First-principles data

Compound, Space group, System, Method, Strain-induced change in total energy [meV atom⁻¹], Mean in-plane stress σ∥ (positive = tensile) [GPa]
rhombohedral GeSb6S10, R-3m, "+3% (0001) biaxial strain, out-of-plane dimension fixed", rev-vdW-DF2, 15.65, 3.391